| Compound | Space group | Theory | Strongest infrared line wavenumber [1/cm] | Integrated molar absorption coefficient of the strongest IR band [km/mol] | Total IR intensity [km/mol] | Highest polar longitudinal optical phonon frequency [1/cm] |
|---|---|---|---|---|---|---|
| Ca1 Ge1 Sr1 | Pnma | r²SCAN | 98 | 194 | 945 | 209 |
| Mg3Nb2O8 | Cmce | r²SCAN | 752 | 1665 | 9799 | 891 |